Simulation summary

LaIrSb (P-62m); DFT-PBEsol; volume of the conventional unit cell: 202.0 Å³; number of atoms in the cell: 9
WS3 (tungsten(VI) sulfide) (Im-3); DFT-HSE06; volume of the conventional unit cell (Z = 8): 594.6 Å³; volume per atom: 18.58 Å³
Sc2AgGa2 (P4/mbm); MACE-MPA-0 (machine-learned potential); volume of the conventional unit cell (10 atoms): 194.2 Å³
Ta6GaPt (Pm-3); PET-OMAD-S (machine-learned potential); volume of the conventional unit cell (Z = 1): 134.7 Å³
TaPt6Sn (P4/mmm); PET-MAD-S 1.6 (machine-learned potential); volume of the conventional unit cell (Z = 1): 128.5 Å³
Rb2MgCl2Br2 (I4/mmm); DFT (LDA); volume of the conventional unit cell (Z = 2): 404.4 Å³
Zr3N2O3 (Cmc2_1); MACE-MPA-0 (machine-learned potential); volume of the conventional unit cell (Z = 4): 473.7 Å³
Li2TiO3 (lithium metatitanate) (Cmmm); TPSS; volume of the conventional unit cell (12 atoms): 111.8 Å³
Bi4Te3Se3 (R3m); HSE06+D3; volume of the conventional unit cell (hexagonal axes): 889.8 Å³; number of formula units Z: 3
BeZn3S3Se (P3m1); DFT-PBEsol; volume of the conventional unit cell (Z = 1): 150.0 Å³
PoO2 (polonium(IV) oxide) (Fm-3m); DFT (LDA); volume of the conventional unit cell: 164.1 Å³; number of formula units Z: 4
Cd3ZnSTe3 (Amm2); DFT-PBEsol; volume of the conventional unit cell: 481.8 Å³; number of formula units Z: 2; volume per atom: 30.11 Å³